{"compound": "CaV2O6", "space_group": "Pnma", "method": "r²SCAN", "conventional cell volume (Z = 4) [Å³]": 415.8}
{"compound": "Ba2Mg2SiGe", "space_group": "Pmc21", "method": "revM06", "unit cell volume [Å³]": 335.7, "number of atoms in the cell": 12}
{"compound": "BaAl2ZrO6", "space_group": "R32, No. 155", "method": "PBE+U", "volume of the conventional unit cell (hexagonal axes, 30 atoms) [Å³]": 333.7}
{"compound": "Li2TaNbO6", "space_group": "R3, No. 146", "method": "vdW-DF2", "cell volume V (hexagonal axes, 30 atoms) [Å³]": 359.4}
{"compound": "VCrB4", "space_group": "Pmmm, No. 47", "method": "MACE-MPA-0 (machine-learned potential)", "volume of the unit cell [Å³]": 45.87, "number of atoms in the cell": 6, "volume per atom [Å³]": 7.646}
{"compound": "Cr4V16AsTe15", "space_group": "Pm, No. 6", "method": "r²SCAN", "unit cell volume [Å³]": 781.2, "number of atoms in the cell": 36}
{"compound": "Ca2Rh", "space_group": "Fm-3m, No. 225", "method": "HISS", "cell volume (12 atoms) [Å³]": 334.1}
{"compound": "YScSe2O6F2", "space_group": "Pm, No. 6", "method": "MACE-MPA-0 (machine-learned potential)", "conventional cell volume [Å³]": 194.9, "number of atoms in the cell": 12, "volume per atom [Å³]": 16.24}
{"compound": "Au5Tl", "space_group": "Cmmm, No. 65", "method": "BLYP", "unit cell volume (Z = 2) [Å³]": 246.4}
{"compound": "NiAs-type magnesium sulphide", "method": "AM05", "unit-cell volume [Å³]": 70.14, "number of atoms in the cell": 4}
{"compound": "Tl4BaV2O8", "space_group": "I422, No. 97", "method": "r²SCAN", "volume of the unit cell [Å³]": 596.1, "number of atoms in the cell": 30}
{"compound": "Ti6GeBi2", "space_group": "P-62m, No. 189", "method": "r²SCAN", "conventional cell volume (9 atoms) [Å³]": 169.3}
{"compound": "CsCl-type LaHg", "space_group": "Pm-3m", "method": "PBE", "volume of the conventional unit cell [Å³]": 60.42, "number of atoms in the cell": 2, "volume per atom [Å³]": 30.21}
{"compound": "Ta3Nb3As3Sb2P", "space_group": "C2, No. 5", "method": "HSE06", "volume of the conventional unit cell [Å³]": 435.9, "number of formula units Z": 2, "volume per atom [Å³]": 18.16}
{"compound": "Zr2MnFeIr2Al2", "space_group": "P-4m2, No. 115", "method": "PET-OMat-S (machine-learned potential)", "cell volume V (8 atoms) [Å³]": 120.7}
{"compound": "HfSiS", "space_group": "P4/nmm, No. 129", "method": "PBEsol", "unit cell volume [Å³]": 97.06, "number of atoms in the cell": 6, "volume per atom [Å³]": 16.18}
{"compound": "Nb3Rh", "space_group": "Pm-3n, No. 223", "method": "PBE", "conventional cell volume [Å³]": 137.3, "number of atoms in the cell": 8}
{"compound": "SiGe", "space_group": "P-6m2", "method": "PBEsol", "cell volume [Å³]": 84.86, "number of formula units Z": 2, "volume per atom [Å³]": 21.21}
{"compound": "Hg5S2SeTe2", "space_group": "R3m, No. 160", "method": "PET-OMat-S (machine-learned potential)", "volume of the conventional unit cell (hexagonal axes) [Å³]": 948.5, "number of formula units Z": 3, "volume per atom [Å³]": 31.62}
{"compound": "W2Sn2TeS7", "space_group": "P1, No. 1", "method": "rVV10", "volume of the unit cell [Å³]": 279.3, "number of formula units Z": 1}
{"compound": "Nb2AlC MAX phase", "space_group": "P63/mmc, No. 194", "method": "BEEF-vdW", "volume of the conventional unit cell [Å³]": 117.2, "number of atoms in the cell": 8, "volume per atom [Å³]": 14.65}
{"compound": "Ga5P4Sb", "space_group": "R3m", "method": "r²SCAN", "conventional cell volume (hexagonal axes) [Å³]": 655.1, "number of atoms in the cell": 30}
{"compound": "AgAl3", "space_group": "Cmmm, No. 65", "method": "SevenNet-l3i5 (machine-learned potential)", "cell volume [Å³]": 134.4, "number of formula units Z": 2}
{"compound": "Rb2HCl", "space_group": "P4/mbm, No. 127", "method": "PET-OMAD-S (machine-learned potential)", "unit cell volume [Å³]": 217.3, "number of formula units Z": 2}